DFT results

WV [P21/m, No. 11] by DFT-r2SCAN => DOS within ~0.2 eV of EF 0.891 states/eV per atom, average electron speed at the Fermi level 4.353 10⁵ m/s, ħω_p (directional average) 6.851 eV, (ρλ)_avg over directions 6.398 10⁻¹⁶ Ω m², total energy with respect to the Cmmm structure -3.08 meV per atom
BiCuTe [Pmn21, No. 31] by DFT-PBEsol (remark: doubtful) => DOS within ~0.2 eV of EF 0.327 states/eV per atom
BaMgCu [P4/nmm], +2% biaxial strain in the (001) plane, other dimensions held by OFR2 => DOS within ~0.2 eV of EF 0.832 states/eV per atom
In2Ni4Au3 [C2/m, No. 12], -2% (001) biaxial strain by DFT-HSE06 => DOS within ~0.2 eV of EF 0.274 states/eV per atom, total energy per atom referenced to zero strain 10.31 meV per atom, ⟨σ∥⟩ (tension positive) -5.582 GPa
Co3RuZr2 [R-3m, No. 166] by HISS (remark: doubtful: the cells may be in different spin or electronic states, so their differences needn't come from the stated change) => DOS within ~0.2 eV of EF 0.592 states/eV per atom
PtLa2As2 [P63/mmc, No. 194], +1.5% (0001) biaxial strain by DFT-r2SCAN => DOS within ~0.2 eV of EF 0.096 states/eV per atom, total energy per atom referenced to zero strain 6.626 meV per atom, ⟨σ∥⟩ (tension positive) 2.816 GPa
C54 TiGe2 [Fddd], -1.5% uniaxial strain along [001], other dimensions held by TASK => DOS within ~0.2 eV of EF 0.293 states/eV per atom
Au2Ta3(001) [I4/mmm, No. 139], 22.8 Å thick film by DFT (LDA) => DOS within ~0.2 eV of EF 0.736 states/eV per atom